First-principles data

Crystal & Symmetry & Theory & Unit-cell volume [Å³] & Number of formula units Z \\
\hline
Sn$_3$Ge$_4$SeTe$_6$ & Cm, No. 8 & DFT-r2SCAN & 826.3 & 2 \\